Calculated properties

r2SCAN+rVV10 run on amorphous C:H (50 at.% H, density 1.738 g/cm³) (remark: a learned potential made the glass) finished: harmonic heat capacity at 500 K = 1.84 J/g·K, harmonic heat capacity at 600 K = 2.13 J/g·K
r2SCAN+rVV10 run on amorphous Nb11Ti11Zr9.4O68.5 (remark: a learned potential made the glass) finished: harmonic heat capacity at 100 K = 0.203 J/g·K, harmonic heat capacity at 150 K = 0.319 J/g·K, harmonic heat capacity at 200 K = 0.409 J/g·K, harmonic heat capacity at 250 K = 0.476 J/g·K, harmonic heat capacity at 300 K = 0.526 J/g·K, harmonic heat capacity at 400 K = 0.590 J/g·K
r2SCAN+rVV10 run on amorphous B33Si31Ca27Al9 oxide (remark: a learned potential made the glass) finished: harmonic heat capacity at 500 K = 0.996 J/g·K, harmonic heat capacity at 600 K = 1.06 J/g·K
r2SCAN+rVV10 run on amorphous germanium-arsenic-tellurium-selenium (32 at.% Ge, 12 at.% As, 28 at.% Te and 28 at.% Se) (remark: a learned potential made the glass) finished: harmonic heat capacity at 500 K = 0.272 J/g·K, harmonic heat capacity at 600 K = 0.274 J/g·K
r2SCAN+rVV10 run on amorphous In15.4Ge7.9Sn6.8Si5.7O64.1 (remark: a learned potential made the glass) finished: harmonic heat capacity at 100 K = 0.179 J/g·K, harmonic heat capacity at 150 K = 0.263 J/g·K, harmonic heat capacity at 200 K = 0.329 J/g·K, harmonic heat capacity at 250 K = 0.379 J/g·K, harmonic heat capacity at 300 K = 0.418 J/g·K, harmonic heat capacity at 400 K = 0.470 J/g·K
r2SCAN+rVV10 run on amorphous Hf58Sr42 oxide (remark: a learned potential made the glass) finished: harmonic heat capacity at 500 K = 0.355 J/g·K, harmonic heat capacity at 600 K = 0.364 J/g·K
r2SCAN+rVV10 run on amorphous Zn23.7Al10.7In10.3O55.3 (remark: a learned potential made the glass) finished: harmonic heat capacity at 500 K = 0.570 J/g·K, harmonic heat capacity at 600 K = 0.589 J/g·K
r2SCAN+rVV10 run on amorphous B:H (40 at.% H, density 1.435 g/cm³) (remark: a learned potential made the glass) finished: harmonic heat capacity at 100 K = 0.229 J/g·K, harmonic heat capacity at 150 K = 0.451 J/g·K, harmonic heat capacity at 200 K = 0.748 J/g·K, harmonic heat capacity at 250 K = 1.07 J/g·K, harmonic heat capacity at 300 K = 1.38 J/g·K, harmonic heat capacity at 400 K = 1.87 J/g·K
r2SCAN+rVV10 run on amorphous Hf92Nb8 oxide (remark: a learned potential made the glass) finished: harmonic heat capacity at 500 K = 0.331 J/g·K, harmonic heat capacity at 600 K = 0.342 J/g·K
r2SCAN+rVV10 run on amorphous Ti20.3Si13O66.7 (remark: a learned potential made the glass) finished: harmonic heat capacity at 100 K = 0.256 J/g·K, harmonic heat capacity at 150 K = 0.403 J/g·K, harmonic heat capacity at 200 K = 0.523 J/g·K, harmonic heat capacity at 250 K = 0.618 J/g·K, harmonic heat capacity at 300 K = 0.694 J/g·K, harmonic heat capacity at 400 K = 0.800 J/g·K
r2SCAN+rVV10 run on amorphous Si33.9Mg6.5O30.4N29.2 (remark: a learned potential made the glass) finished: harmonic heat capacity at 500 K = 0.979 J/g·K, harmonic heat capacity at 600 K = 1.04 J/g·K
r2SCAN+rVV10 run on amorphous Nb10.4Ba2.9Te19.2O67.4 (remark: a learned potential made the glass) finished: harmonic heat capacity at 500 K = 0.457 J/g·K, harmonic heat capacity at 600 K = 0.472 J/g·K
r2SCAN+rVV10 run on amorphous Al16.6Zr10.8Si5.4Hf3.2O63.9 (remark: a learned potential made the glass) finished: harmonic heat capacity at 500 K = 0.664 J/g·K, harmonic heat capacity at 600 K = 0.695 J/g·K
r2SCAN run on amorphous nickel-molybdenum-nitrogen (62 at.% Ni, 15 at.% Mo and 23 at.% N) (remark: a learned potential made the glass) finished: harmonic heat capacity at 500 K = 0.433 J/g·K, harmonic heat capacity at 600 K = 0.442 J/g·K
r2SCAN run on amorphous nickel-iridium-tantalum (67 at.% Ni, 22 at.% Ir and 11 at.% Ta) (remark: a learned potential made the glass; some cells are partly ordered) finished: harmonic heat capacity at 100 K = 0.150 J/g·K, harmonic heat capacity at 150 K = 0.192 J/g·K, harmonic heat capacity at 200 K = 0.212 J/g·K, harmonic heat capacity at 250 K = 0.223 J/g·K, harmonic heat capacity at 300 K = 0.230 J/g·K, harmonic heat capacity at 400 K = 0.237 J/g·K
r2SCAN+rVV10 run on amorphous Ga12.7In9.5Sn9.5Zn7.9O60.3 (remark: a learned potential made the glass) finished: harmonic heat capacity at 100 K = 0.182 J/g·K, harmonic heat capacity at 150 K = 0.267 J/g·K, harmonic heat capacity at 200 K = 0.332 J/g·K, harmonic heat capacity at 250 K = 0.381 J/g·K, harmonic heat capacity at 300 K = 0.416 J/g·K, harmonic heat capacity at 400 K = 0.461 J/g·K
r2SCAN+rVV10 run on amorphous Ta62La38 oxide (remark: a learned potential made the glass) finished: harmonic heat capacity at 500 K = 0.350 J/g·K, harmonic heat capacity at 600 K = 0.361 J/g·K
r2SCAN+rVV10 run on amorphous Ga3Se7 (remark: a learned potential made the glass) finished: harmonic heat capacity at 500 K = 0.321 J/g·K, harmonic heat capacity at 600 K = 0.323 J/g·K
r2SCAN+rVV10 run on amorphous tin-arsenic-antimony-tellurium (10 at.% Sn, 50 at.% As, 7 at.% Sb and 33 at.% Te) (remark: a learned potential made the glass) finished: harmonic heat capacity at 500 K = 0.246 J/g·K, harmonic heat capacity at 600 K = 0.247 J/g·K
r2SCAN+rVV10 run on amorphous Ta23Ti5Si1.5O70.5 (remark: a learned potential made the glass) finished: harmonic heat capacity at 500 K = 0.391 J/g·K, harmonic heat capacity at 600 K = 0.406 J/g·K
r2SCAN run on amorphous cobalt-hafnium-boron (70 at.% Co, 16 at.% Hf and 14 at.% B) (remark: a learned potential made the glass) finished: harmonic heat capacity at 100 K = 0.183 J/g·K, harmonic heat capacity at 150 K = 0.243 J/g·K, harmonic heat capacity at 200 K = 0.277 J/g·K, harmonic heat capacity at 250 K = 0.297 J/g·K, harmonic heat capacity at 300 K = 0.310 J/g·K, harmonic heat capacity at 400 K = 0.326 J/g·K
r2SCAN+rVV10 run on amorphous B27.5K7.5Si6.7O58.3 (remark: a learned potential made the glass) finished: harmonic heat capacity at 100 K = 0.347 J/g·K, harmonic heat capacity at 150 K = 0.486 J/g·K, harmonic heat capacity at 200 K = 0.609 J/g·K, harmonic heat capacity at 250 K = 0.718 J/g·K, harmonic heat capacity at 300 K = 0.813 J/g·K, harmonic heat capacity at 400 K = 0.969 J/g·K
r2SCAN+rVV10 run on amorphous SiBC:H (55 at.% Si, 29 at.% B, 5 at.% C and 11 at.% H, density 2.268 g/cm³) (remark: a learned potential made the glass) finished: harmonic heat capacity at 500 K = 1.05 J/g·K, harmonic heat capacity at 600 K = 1.11 J/g·K
r2SCAN+rVV10 run on amorphous La22.9Zr15.3O55.6N6.2 (remark: a learned potential made the glass) finished: harmonic heat capacity at 500 K = 0.415 J/g·K, harmonic heat capacity at 600 K = 0.425 J/g·K